First-principles data

PBEsol gives MoNiB2 in P21/m a cell volume V of 72.66 Å³ and a number of atoms in the cell of 8.
r2SCAN predicts that 9R-barium ruthenate has a unit cell volume (hexagonal axes, 45 atoms) of 617.3 Å³ and a volume per atom of 13.72 Å³.
SCAN predicts that CrSnGe in I4mm has a cell volume V (6 atoms) of 95.90 Å³.
PBE predicts that sodium thiocyanate in Pnma, No. 62 has a unit-cell volume of 320.6 Å³, a number of atoms in the cell of 16 and a volume per atom of 20.04 Å³.
r2SCAN gives Pd4Cu3Ga2 in P-3m1 a unit cell volume (9 atoms) of 121.4 Å³.
PBE predicts that VFeCoSi in F$\bar{4}$3m, No. 216 has a unit cell volume of 180.3 Å³, a number of formula units Z of 4 and a volume per atom of 11.27 Å³.
r2SCAN predicts that Zr$_{2}$TiNi$_{2}$Pd$_{2}$As$_{4}$ in Pm, No. 6 has a volume of the unit cell of 182.6 Å³ and a number of formula units Z of 1.
PBEsol+U gives Be$_{3}$MgO$_{4}$ in I$\bar{4}$2m, No. 121 a cell volume (Z = 2) of 127.5 Å³.